At the HSE06 level, Be on B's site in KNa2BO3 in Pmmn (remark: further charges may be stable) shows a transition level above valence band (0/-1) of 1.44 eV and a transition level below conduction band (0/-1) of 3.23 eV.
At the r²SCAN level, SrCaPt3Zn in R3m (-1.5% uniaxial strain along [1-100]) shows a lattice constant a of 5.567 Å, a lattice constant c of 12.61 Å, a density of 11.35 g/cm³, a mean distance to the nearest neighbour of 2.787 Å, a shortest distance from Sr to its first shell of neighbours of 3.093 Å and a longest distance from Sr to its first shell of neighbours of 3.407 Å.
According to r2SCAN+rVV10 and r2SCAN, CuInSnSe4 (copper indium tin selenide) in I-4 has a mean longitudinal polar phonon of 23 meV.
At the r²SCAN level, Ti3TaN (titanium tantalum nitride) in Pm-3m shows a states at the Fermi level of 0.52 per eV per atom.
At the r²SCAN level, non-crystalline Si0.56Mg0.44O0.95N0.41 (remark: a learned potential made the glass) shows a calculated gap with tail states of 3.272 eV.
According to r²SCAN, the Ti-Nb-Zn compound Ti3NbZn2 in Cmmm has a formation energy of -0.13 eV per atom.
At the r²SCAN level, InZr3F15 (indium zirconium fluoride) in R-3c shows an electrons per atom (filled shells, In 5s) of 0.4, a band centre from the valence band top (filled shells, In 5s) of -4.40 eV, an electrons per atom (filled shells, In 5p) of 0.5, a band centre from the valence band top (filled shells, In 5p) of -2.61 eV, an electrons per atom (filled shells, Zr 4d) of 1.4 and a band centre from the valence band top (filled shells, Zr 4d) of -3.23 eV.
At the HSE06 level, CaZn4Se4Te in Imm2 shows a calculated smallest direct gap of 2.035 eV.
According to r²SCAN, InAl3N4 (indium aluminum nitride) in I-42m (partner: Ag(001)) has a work of adhesion to Ag(001) by r2SCAN of 1.02 J/m².
According to r²SCAN, the Y-Rh-Al compound Y2Rh3Al5 in Cmc2_1 has a states at the Fermi level per eV per atom of its element (Y 4d) of 0.62, a states at the Fermi level per eV per atom of its element (Rh 4d) of 0.38 and a states at the Fermi level per eV per atom of its element (Al 3p) of 0.39.
According to r2SCAN+rVV10, C4H8Cl2CoO2 in C2/c has a vibrational free energy (50 K) of 205 meV/atom, a vibrational free energy (100 K) of 204 meV/atom, a vibrational free energy (200 K) of 198 meV/atom, a vibrational free energy (298 K) of 188 meV/atom, a vibrational free energy (600 K) of 136 meV/atom and a vibrational free energy (1000 K) of 30 meV/atom.
At the r2SCAN+rVV10 with HSE06 band edges level, Se-site F in stannite Ag2CdGeSe4 in I-42m (growth conditions most conducive to defect formation) (remark: further charges may be stable) shows a formation energy with Fermi level in mid gap of 1.08 eV.